Q: What does DFT (r2SCAN) give for PdAg2Au [F-43m]?
A: The states at the Fermi level is 0.26 per eV per atom.

Q: What does DFT (r2SCAN) give for ScZr2P3 [Pnma]?
A: The states at the Fermi level is 0.37 per eV per atom.

Task: estimate the DFT (r2SCAN) result for La2Ru2Ga2C [C2/m].
Answer: states at the Fermi level 0.44 per eV per atom

Q: What does DFT (r2SCAN) give for YbNi4P2 [P4_2/mnm]?
A: The states at the Fermi level is 0.82 per eV per atom.

Task: estimate the DFT (r2SCAN) result for CaY2Se3 [P-3m1].
Answer: states at the Fermi level 0.32 per eV per atom

Task: estimate the DFT (r2SCAN) result for La4Ni2In3 [P2/m].
Answer: states at the Fermi level 0.75 per eV per atom

Task: estimate the DFT (r2SCAN) result for Ti4V2In5 [P2/m].
Answer: states at the Fermi level 0.35 per eV per atom

Q: What does DFT (r2SCAN) give for BaNi4P2 [R-3m]?
A: The states at the Fermi level is 0.87 per eV per atom.

Task: estimate the DFT (r2SCAN) result for CuPt-type PdAg.
Answer: states at the Fermi level 0.48 per eV per atom

Task: estimate the DFT (r2SCAN) result for Pd3Cu3Ag [P6_3/m].
Answer: states at the Fermi level 0.47 per eV per atom

Q: What does DFT (r2SCAN) give for η-Ti3Cu3O?
A: The states at the Fermi level is 0.61 per eV per atom.

Task: estimate the DFT (r2SCAN) result for In13Bi3 [Amm2].
Answer: states at the Fermi level 0.39 per eV per atom

Q: What does DFT (r2SCAN) give for Ca3LaZn8 [P3m1]?
A: The states at the Fermi level is 0.42 per eV per atom.

Q: What does DFT (r2SCAN) give for Rh2In [Pnma]?
A: The states at the Fermi level is 0.93 per eV per atom.

Task: estimate the DFT (r2SCAN) result for SrBe13 [Fm-3c].
Answer: states at the Fermi level 0.10 per eV per atom

Task: estimate the DFT (r2SCAN) result for Y3C2 [R-3c].
Answer: states at the Fermi level 0.40 per eV per atom

Q: What does DFT (r2SCAN) give for TaRhSi [Pnma]?
A: The states at the Fermi level is 0.17 per eV per atom.

Task: estimate the DFT (r2SCAN) result for Ti3AgN [Cmcm].
Answer: states at the Fermi level 0.78 per eV per atom

Task: estimate the r2SCAN+U result for Ba2CoRuO6 [I4/mmm].
Answer: states at the Fermi level 0.34 per eV per atom

Q: What does DFT (r2SCAN) give for ZnInGa5 [P4/mmm]?
A: The states at the Fermi level is 0.34 per eV per atom.

Task: estimate the DFT (r2SCAN) result for CaCuIn [P-62m].
Answer: states at the Fermi level 0.53 per eV per atom

Q: What does DFT (r2SCAN) give for Pd2InTe [P2_1/c]?
A: The states at the Fermi level is 0.28 per eV per atom.

Q: What does DFT (r2SCAN) give for La2Pt6SiB [I4mm]?
A: The states at the Fermi level is 0.45 per eV per atom.

Q: What does DFT (r2SCAN) give for La2AuGa12 [P4/nbm]?
A: The states at the Fermi level is 0.27 per eV per atom.

Q: What does DFT (r2SCAN) give for RhPt2Ge3 [R-3c]?
A: The states at the Fermi level is 0.40 per eV per atom.

Q: What does DFT (r2SCAN) give for Ba3LaRh2O9 [P-3m1]?
A: The states at the Fermi level is 0.33 per eV per atom.

Task: estimate the DFT (r2SCAN) result for PdAu3Zn4 [Pmma].
Answer: states at the Fermi level 0.26 per eV per atom

Q: What does r2SCAN+rVV10 give for La6SbAs2P3 [C2/m]?
A: The states at the Fermi level is 0.041 per eV per atom.

Q: What does r2SCAN+rVV10 give for Ca3AuSb2 [Pnma]?
A: The states at the Fermi level is 0.29 per eV per atom.

Q: What does DFT (r2SCAN) give for YNbGa [P4/nmm]?
A: The states at the Fermi level is 0.41 per eV per atom.

Q: What does DFT (r2SCAN) give for Ca2MgPd4As3 [P-4m2]?
A: The states at the Fermi level is 0.47 per eV per atom.

Task: estimate the DFT (r2SCAN) result for Mg2IrIn [P6_3/mmc].
Answer: states at the Fermi level 0.45 per eV per atom